Simulation summary

Calculations on hexagonal Ni2La2GeAs (P-6m2, no. 187) with DFT-r2SCAN yield a resistivity rise at 300 K of 0.36 % per K, a resistivity at 77 K of 8.0 μΩ cm, a resistivity of 8nm wire along best of three axes at 300 K of 46 μΩ cm, a current weighted mean free path at 300 K of 5.8 nm, a Drude lifetime at 300 K of 13 fs and an electronic thermal conductivity by Wiedemann Franz at 300 K of 16 W/(m K). With DFT-r2SCAN, we obtain for hexagonal RhLa2Si3 (P6/mmm, no. 191) a resistivity rise at 300 K of 0.37 % per K, a resistivity at 77 K of 6.4 μΩ cm, a resistivity of 8nm wire along best of three axes at 300 K of 67 μΩ cm, a current weighted mean free path at 300 K of 10 nm, a Drude lifetime at 300 K of 16 fs and an electronic thermal conductivity by Wiedemann Franz at 300 K of 17 W/(m K). With DFT-r2SCAN, we obtain for Y2Au2In (P4/mbm) a resistivity rise at 300 K of 0.34 % per K, a resistivity at 77 K of 9.3 μΩ cm, a resistivity of 8nm wire along best of three axes at 300 K of 30 μΩ cm, a current weighted mean free path at 300 K of 4.3 nm, a Drude lifetime at 300 K of 7.0 fs and an electronic thermal conductivity by Wiedemann Franz at 300 K of 17 W/(m K). With DFT-r2SCAN, we obtain for LaZnGa6 (P4/mmm) a resistivity rise at 300 K of 0.35 % per K, a resistivity at 77 K of 3.4 μΩ cm, a resistivity of 8nm wire along best of three axes at 300 K of 24 μΩ cm, a current weighted mean free path at 300 K of 8.6 nm, a Drude lifetime at 300 K of 7.9 fs and an electronic thermal conductivity by Wiedemann Franz at 300 K of 44 W/(m K). With DFT-PBEsol, we obtain for Zr7P4 (C2/m) a resistivity rise at 300 K of 0.37 % per K, a resistivity at 77 K of 15 μΩ cm, a resistivity of 8nm wire along best of three axes at 300 K of 96 μΩ cm, a current weighted mean free path at 300 K of 2.9 nm, a Drude lifetime at 300 K of 11 fs and an electronic thermal conductivity by Wiedemann Franz at 300 K of 6.7 W/(m K). With PBEsol with spin–orbit coupling, we obtain for monoclinic MoW3 (P2/m, no. 10) a resistivity rise at 300 K of 0.37 % per K, a resistivity at 77 K of 0.72 μΩ cm, a resistivity of 8nm wire along best of three axes at 300 K of 12 μΩ cm, a current weighted mean free path at 300 K of 16 nm, a Drude lifetime at 300 K of 16 fs and an electronic thermal conductivity by Wiedemann Franz at 300 K of 130 W/(m K).